Simulation summary

## NbNi2TeSe2 (space group P21/m)
r²SCAN+rVV10 results
resistivity–mean free path product along the worst axis: 88.8 ×10⁻¹⁶ Ω m²

## HfTiCN (space group R3m)
DFT-r2SCAN results
resistivity–mean free path product along the worst axis: 9.93 ×10⁻¹⁶ Ω m²

## ScCoC (space group C2/m)
DFT-r2SCAN results
resistivity–mean free path product along the worst axis: 36.8 ×10⁻¹⁶ Ω m²

## Zn2In3Ga4 (space group C2/m)
DFT-r2SCAN results
resistivity–mean free path product along the worst axis: 12.1 ×10⁻¹⁶ Ω m²

## Sc3AuSi3 (space group Pnma)
DFT-r2SCAN results
resistivity–mean free path product along the worst axis: 54.7 ×10⁻¹⁶ Ω m²

## Sc2W4Zn3C3 (space group C2/c)
DFT-r2SCAN results
resistivity–mean free path product along the worst axis: 39.0 ×10⁻¹⁶ Ω m²

## SrPtZn2Sn (space group Imm2)
DFT-r2SCAN results
resistivity–mean free path product along the worst axis: 21.8 ×10⁻¹⁶ Ω m²

## Nb2VIn (space group P4/mmm)
DFT-r2SCAN results
resistivity–mean free path product along the worst axis: 31.2 ×10⁻¹⁶ Ω m²